Stillinger-Weber (force field) run on cadmium zinc sulfide (Cd₃Zn₂S₅) (No. 160) finished: unit cell volume (hexagonal axes) = 679.2 Å³, number of formula units Z = 3
r2SCAN+D4 run on Br2 Si1 (No. 63) finished: unit cell volume (Z = 4) = 402.2 Å³, volume per atom = 33.52 Å³
r2SCANh run on C2 Cs1 Fe1 O6 (No. 148) finished: unit cell volume (hexagonal axes, Z = 3) = 419.1 Å³
r²SCAN run on magnesium cadmium tin selenide (Mg₂CdSnSe₄) (No. 69) finished: unit cell volume (Z = 8) = 1470 Å³